First-principles data

According to PET-OMat-S (machine-learned potential), Y4HfCN4 in I4/m, #87 has a B_0 of 163 GPa.
According to WC, Te at the S position (site 1 of 3) in a sheet of Pt2S3Se (16.7% Te) (remark: doubtful) has an electron affinity χ of 4.19 eV.
At the r²SCAN+rVV10 level, Co(0001) in contact with Ti-ended PbTiO3(100) shows an interface spacing of 1.88 Å.
At the r²SCAN+rVV10 level, TaS2(0001)/rhombohedral InSe(0001) (remark: this method failed a lab check: work of separation) shows a work per unit area to separate the interface into two free surfaces of 0.26 J m⁻².
At the DFT (LDA) level, Rb2AgInCl6 in Fm-3m, #225 (on the lattice of Rb2AgGaCl6) shows a calculated E_g (direct) of 0.708 eV.
At the DFT-r2SCAN level, VNiRh2 in R-3m, #166 shows a Bader partial charge averaged over V sites of 1.26 e, a Bader partial charge averaged over Ni sites of -0.16 e and a Bader partial charge averaged over Rh sites of -0.55 e.
At the DFT-r2SCAN level, Ba8Pt5 in Amm2, #38 shows a worst-axis resistivity scaling figure of merit ρ_0 × λ of 67.8 ×10⁻¹⁶ Ω m².
According to DFT-HSE06, Na9LaSi4S12 in C2, #5 has a calculated bandgap of 3.50 eV.
According to r²SCAN+rVV10, P21212 Pd7Se4(100) on Fd-3m YPt2(100) has a work per unit area to separate the interface into two free surfaces of 3.50 J m⁻², a shortest interatomic distance across the interface of 2.62 Å and a junction contact potential of 2.00 eV.
At the DFT-r2SCAN level, K2CaMgH6 in Fm-3m, #225 shows a position of the highest-frequency peak in the hydrogen NQR spectrum of 0.026 MHz.
At the AM05 level, PtZnAgSb in F-43m, #216 shows an electronic DOS in a window of about ±0.2 eV centered on the Fermi energy of 0.537 states/eV per atom and a mean magnitude of the group velocity on the Fermi surface of 5.596 10⁵ m/s.
At the r²SCAN+rVV10 and r²SCAN level, Ge3Te2Se in P3m1, #156 shows an electron–LO-phonon coupling constant α_e of 0.270, an electron polaron binding energy E_p of 5.3 meV and a mean LO phonon frequency ω_LO of 19 meV.
According to DFT-HSE06, MnTe2 in P-3m1, #164 has a net spin moment of 1.05 μB per atom.
According to DFT-HSE06, AgPbScF6 in P-31c, #163 has a calculated bandgap of 5.13 eV.
At the DFT (LDA) level, Pt4Te3SSe4 in Cm, #8 shows a calculated bandgap of 0.00 eV.
In experiments on Li2SiO3 (Cmc21), the formation enthalpy is -1649.5 kJ/mol, or -2.8493 eV/atom (orthorhombic, 298.15 K). According to DFT-PBE, Li2SiO3 in Cmc21, #36 has a formation energy from the elements of -2.53 eV/atom.
At the DFT-r2SCAN level, K2MgRh2O6 in R-3, #148 shows a worst-axis resistivity scaling figure of merit ρ_0 × λ of 992 ×10⁻¹⁶ Ω m² and a degree of spin polarization of the current of -100 %.
According to TM, NaAgBr2 in R-3m has a formation energy from the elements of -1.06 eV/atom.
At the PET-OMat-S (machine-learned potential) level, MgNi4Sb in F-43m, #216 shows a cell volume per atom of 13.6 Å^3/atom.
According to DFT-r2SCAN, BeAlF5 in C2/c, #15 has a ⟨V_Bader⟩(Be) of 1.3 Å³, a ⟨V_Bader⟩(Al) of 3.0 Å³ and a ⟨V_Bader⟩(F) of 14.1 Å³.
According to DFT-r2SCAN, Eu3In2O7 in Cmc21, #36 has a calculated bandgap of 0.00 eV.
According to DFT-r2SCAN, PdPt2Sn4 in R-3m has a perceptual lightness L* of 79, a CIE a* of 4, a CIE b* of -2 and a C* (CIELAB color) of 4.
According to PET-MAD-S 1.6 (machine-learned potential), Ta2MoIr in Fm-3m, #225 (on the lattice of Ta2NbIr) has a lowest q = 0 optical phonon frequency ν_opt (minus sign if imaginary) of 111.3 cm^-1.
At the r²SCAN+rVV10 with HSE06 band edges level, a LiF(100)/Na4OI2(001) heterostructure shows a VBO (LiF − Na4OI2) of -4.44 eV and a CBO (LiF − Na4OI2) of 3.68 eV.
According to r²SCAN + SOC, CaYAgSe2S in Cmcm has a r2SCAN+SOC band gap of 1.73 eV.
Experiment gives DyVO4 (I41/amd) a = 7.143, c = 6.313 Å (zircon). According to revPBE, DyVO4 in I41/amd has a unit-cell edge length a of 7.252 Å and a c-axis lattice parameter of 6.342 Å.
According to PBEsol+SOC, FeTaF6 in Fm-3m, #225 (-2% uniaxial strain along [001]) has an electronic DOS in a window of about ±0.2 eV centered on the Fermi energy of 0.582 states/eV per atom, a largest atomic spin magnetic moment of 3.423 μB and a maximum absolute local orbital moment of 0.159 μB.
At the r²SCAN+U level, AgMn3O8 in C2/m, #12 shows a worst-axis resistivity scaling figure of merit ρ_0 × λ of 242 ×10⁻¹⁶ Ω m² and a degree of spin polarization of the current of 100 %.
According to r²SCAN+rVV10, TlMgBr2Cl in P4/mmm has an electron eff. mass (ab plane) of 0.38 m_0 and a m_e* along c of 0.29 m_0.
At the DFT-r2SCAN level, Hf2Nb4C3As3 in C2/c, #15 shows a Nb–C nearest-neighbor distance of 2.25 Å, a Hf–C nearest-neighbor distance of 2.28 Å and a Hf–As nearest-neighbor distance of 2.68 Å.
At the DFT-r2SCAN level, Sc3RhAl3Si2 in P-62m, #189 shows a perceptual lightness L* of 75, a CIE a* of 4, a CIE b* of -2 and a C* (CIELAB color) of 5.
At the r²SCAN+rVV10 level, C10H24N2O4 in C2/m, #12 shows a formation energy from the elements of -0.42 eV/atom.